r2SCAN+rVV10 with HSE06 band edges predicts that Cr on Mo's site in 2H-MoS2 in P63/mmc (in the growth that favours it most) has a defect formation energy with EF halfway between the VBM and CBM of 0.78 eV. r2SCAN+rVV10 predicts that amorphous Ta2O5–HfO2 (43.9 mol% Ta2O5, 56.1 mol% HfO2) (remark: a learned potential made the glass) has a mass density (ρ) of 8.014 g/cm^3, a Young's modulus E of 109.155 GPa, an average cation coordination number of 5.898, a mean bond length of 2.020 angstrom and a formation energy relative to the pure elements of -3.259 eV/atom. DFT (r2SCAN) gives rhombohedral ordered Cd₀.₅Zn₀.₅Ga₂O₄ in R3m, no. 160 a frequency of the lowest Γ-point optical mode (negative values denote imaginary frequencies) of 99.06 cm⁻¹, a mean phonon thermal conductivity κph at a temperature of 300 K of 5.553 W/(m K), a lattice thermal conductivity perpendicular to the c axis at 300 K of 5.590 W/(m K) and an isotopically pure lattice thermal conductivity κ_pure at 300 K, averaged over x, y and z of 5.592 W/(m K). PET-OMAD-S+D3(BJ) (machine-learned potential) gives cubic YPdAs in F4̄3m, no. 216 a V/N of 20.1 Å3/atom.